First-principles data

| Formula | Symmetry | Theory | Unit-cell volume (8 atoms) [Å³] |
|---|---|---|---|
| hexagonal LiO | P63/mmc | PBEsol+D3(BJ) | 63.57 |